First-principles data

With r²SCAN, we obtain for BaSrNb2O6 [P4/mmm] an interband contribution to ε_2 at 0.5 eV of 1.3, an interband contribution to ε_2 at 0.75 eV of 0.39, an interband contribution to ε_2 at 1 eV of 0.16, an interband contribution to ε_2 at 1.25 eV of 0.07, an interband contribution to ε_2 at 1.5 eV of 0.03 and an interband contribution to ε_2 at 2 eV of 0.01.

Calculations on Zn4MgSc2Ca [R-3m, rhombohedral] with r²SCAN yield an interband contribution to ε_2 at 3 eV of 13 and an interband contribution to ε_2 at 5 eV of 6.0.

With r2SCAN+rVV10, we obtain for Y3Te2S [I4/mmm, tetragonal] an interband contribution to ε_2 at 0.5 eV of 33, an interband contribution to ε_2 at 0.75 eV of 25, an interband contribution to ε_2 at 1 eV of 15, an interband contribution to ε_2 at 1.25 eV of 15, an interband contribution to ε_2 at 1.5 eV of 13 and an interband contribution to ε_2 at 2 eV of 6.1.

With r²SCAN, we obtain for Ga4Ag5Cu [C2/m, monoclinic] an interband contribution to ε_2 at 0.5 eV of 142, an interband contribution to ε_2 at 0.75 eV of 77, an interband contribution to ε_2 at 1 eV of 55, an interband contribution to ε_2 at 1.25 eV of 42, an interband contribution to ε_2 at 1.5 eV of 33 and an interband contribution to ε_2 at 2 eV of 22.